DFT results

Calculations on TiSi2O6 in C2/c, no. 15 with HSE06 yield a volume of the unit cell (36 atoms) of 419.8 Å³.
Calculations on CdGa2PbAs4 in I-42m, no. 121 with HSE06 yield a volume of the unit cell (16 atoms) of 417.1 Å³.
With HSE06, we obtain for CaBi2TiO6 in R3 a volume of the unit cell (hexagonal axes, Z = 3) of 426.6 Å³ and a volume per atom of 14.22 Å³.
Calculations on Hf2MnIr2NiAl2 in P-4m2 with GGA-PBEsol yield a volume of the unit cell of 116.4 Å³ and a number of formula units Z of 1.
With rigid-ion Morse (force field), we obtain for BaZrO3 (barium zirconate) in I4/mcm, no. 140 a volume of the unit cell (Z = 4) of 295.6 Å³.
With r²SCAN, we obtain for Nb2Mo2SiC3 in P63/mmc, no. 194 a volume of the unit cell (Z = 2) of 193.1 Å³.
Calculations on BaPdF5 in Immm, no. 71 with GGA-PBEsol yield a volume of the unit cell (14 atoms) of 258.2 Å³.
Calculations on rock-salt PbTe in Fm-3m with revPBE yield a volume of the unit cell (Z = 4) of 292.3 Å³.
With r2SCAN+rVV10, we obtain for Cu2MgSiS3Te in Cm, no. 8 a volume of the unit cell of 325.5 Å³ and a number of atoms in the cell of 16.
With r²SCAN, we obtain for SrMn2C2 in I4/mmm, no. 139 a volume of the unit cell (10 atoms) of 134.4 Å³.
Calculations on Ti3Nb6Se in Cmcm, no. 63 with r²SCAN yield a volume of the unit cell (40 atoms) of 700.0 Å³.
Calculations on Nb4TiC3 in P63/mmc with GGA-PBEsol yield a volume of the unit cell of 207.0 Å³, a number of formula units Z of 2 and a volume per atom of 12.94 Å³.